Q: What does r²SCAN+rVV10 give for monoclinic KNbSe2 (Cm)?
A: The unit-cell volume is 566.2 Å³ and the number of atoms in the cell is 24.

Task: estimate the optB86b-vdW result for cubic GeLiLuPt (F-43m).
Answer: volume of the conventional unit cell 265.1 Å³ and number of formula units Z 4

Task: estimate the r²SCAN result for tetragonal Mn3Pd12V (P4/mmm).
Answer: conventional cell volume (16 atoms) 236.5 Å³

Task: estimate the r²SCAN+rVV10 result for tetragonal La2MgSi2 (P4/mbm).
Answer: volume of the conventional unit cell (10 atoms) 252.8 Å³ and volume per atom 25.28 Å³

Task: estimate the r²SCAN result for tetragonal NbO6Sr2Ti (P4/mmm).
Answer: cell volume (Z = 1) 126.1 Å³

Q: What does GFN1-xTB (tight binding) give for TiO2(B) (C2/m)?
A: The conventional cell volume is 253.7 Å³ and the number of formula units Z is 8.

Task: estimate the r²SCAN result for tetragonal Ca2GaGeIr2 (P4mm).
Answer: unit cell volume 123.8 Å³, number of atoms in the cell 6 and volume per atom 20.64 Å³

Task: estimate the non-SCC DFTB (tight binding) result for SiO2 (Pna21).
Answer: unit cell volume (12 atoms) 167.2 Å³

Task: estimate the r²SCAN result for trigonal O12Se2Ta3Tl (P-3m1).
Answer: unit-cell volume (18 atoms) 271.6 Å³ and volume per atom 15.09 Å³

Task: estimate the HSE06+D3 result for BeAlPTe (R3m).
Answer: unit cell volume (hexagonal axes, Z = 3) 246.8 Å³ and volume per atom 20.57 Å³

Q: What does GGA-PBE give for orthorhombic F7Gd2Rb (Cmmm)?
A: The cell volume (Z = 2) is 376.4 Å³ and the volume per atom is 18.82 Å³.

Q: What does r²SCAN give for CsCl-type LaZn (Pm-3m)?
A: The unit cell volume is 52.90 Å³ and the number of formula units Z is 1.

Task: estimate the r²SCAN+U result for tetragonal BaCu8F32Sr7 (I422).
Answer: cell volume (96 atoms) 1380 Å³

Task: estimate the WC result for monoclinic F8KScZn2 (Cm).
Answer: conventional cell volume 322.2 Å³ and number of formula units Z 2

Q: What does GGA-PBEsol give for tetragonal La2MgO2PdSb2 (P-4m2)?
A: The unit cell volume is 168.7 Å³ and the number of atoms in the cell is 8.

Q: What does GGA-PBE give for CdSnF6 (R-3)?
A: The unit cell volume (hexagonal axes) is 404.7 Å³, the number of formula units Z is 3 and the volume per atom is 16.86 Å³.

Q: What does CHGNet 0.3.0 (machine-learned potential) give for monoclinic silver plumbite (C2/c)?
A: The cell volume V (20 atoms) is 370.4 Å³ and the volume per atom is 18.52 Å³.

Q: What does r²SCAN give for orthorhombic Cu3MnRb6S8Se4Ta2 (Fddd)?
A: The unit cell volume (192 atoms) is 5580 Å³.

Task: estimate the revPBE result for trigonal BaNbO6Sb (P312).
Answer: unit cell volume (9 atoms) 150.3 Å³

Task: estimate the AM05 result for face-centered cubic gold.
Answer: volume of the unit cell (4 atoms) 67.72 Å³ and volume per atom 16.93 Å³

Task: estimate the r²SCAN result for tetragonal CuLa3N3 (P4/mmm).
Answer: unit cell volume (Z = 1) 124.2 Å³

Task: estimate the PBE+D3(BJ) result for AgSbPCl (Amm2).
Answer: unit cell volume 340.6 Å³, number of formula units Z 4 and volume per atom 21.29 Å³

Task: estimate the HSE result for CuGaSi2As4 (I-4).
Answer: conventional cell volume 338.4 Å³ and number of atoms in the cell 16

Task: estimate the GGA-PBEsol result for MoIrGeSi (Cmmm).
Answer: volume of the unit cell (16 atoms) 221.0 Å³